Calculated properties

We ran rev-vdW-DF2 on trifluorosulfonium tetrafluoroborate (P2_13) and found that its cell volume (Z = 4) is 512.3 Å³.
When Cd3Zn2Te5 (cadmium zinc telluride) (I-4m2) is calculated with r²SCAN, the unit cell volume is 649.3 Å³ and the number of formula units Z is 2.
We ran r²SCAN on intermetallic Hf6NiGa2 (P-62m) and found that its cell volume (9 atoms) is 171.7 Å³.
When tetrahedrite Cu12S13Sb4 is calculated with r²SCAN, the cell volume V is 1094 Å³ and the number of atoms in the cell is 58.
When ScAlN2 (scandium aluminum nitride) (P4/mmm) is calculated with MACE-MPA-0+D3(BJ) (machine-learned potential), the volume of the unit cell (4 atoms) is 39.95 Å³.
When Zr2Nb7Se (zirconium niobium selenide) (P4/mmm) is calculated with r2SCAN+rVV10, the unit-cell volume (Z = 1) is 184.7 Å³.
When Br2Cs2I5Tl3 (P4/mmm) is calculated with r2SCAN+rVV10, the conventional cell volume (Z = 1) is 537.4 Å³.
When F3HZr4 (I-42m) is calculated with r²SCAN, the unit cell volume (16 atoms) is 246.4 Å³.